First-principles data

orthorhombic WRuIr2O8 (space group Cmm2), +2% uniaxial strain along [100]
functional: DFT-LDA
mean density of states in a window of roughly ±0.4 eV centred on EF: 0.507 states/eV per atom

monoclinic LiLa2WO6 (space group P21/c)
functional: r²SCAN+U shifted to the HSE06 gap
zero-frequency electronic refractive index: 2.25
high-frequency dielectric constant: 5.05
real refractive index (589 nm): 2.43
Δn (long-wavelength limit): 0.048
optical birefringence at 589 nm: 0.205
lowest photon energy with direct absorption coefficient α_dir ≥ 1 μm⁻¹: 1.75 eV

orthorhombic Ga2In2PAs3 (space group Pmm2)
functional: r2SCAN meta-GGA
CBM effective mass: 0.04 m_0

Na3CrO4 (space group I-42m), (100) surface, 10.0 Å film
functional: DFT (PBEsol)
E_surf: 0.6 J m⁻²

monoclinic RbTm5TeS7 (space group Cm)
functional: DD-r²SCANH
remark: 4f levels left out
theoretical Eg: 2.1 eV

TiNi5Al4 (space group P4/mmm)
functional: r2SCAN meta-GGA
formation energy: -0.6 eV atom⁻¹

SrGdF5 (space group P4/mmm)
functional: SevenNet-0+D3(BJ) (machine-learned potential)
volume per atom: 14 Å3/atom

Sr2CuO2F (space group R-3m)
functional: r2SCAN meta-GGA
formation energy: -2.6 eV atom⁻¹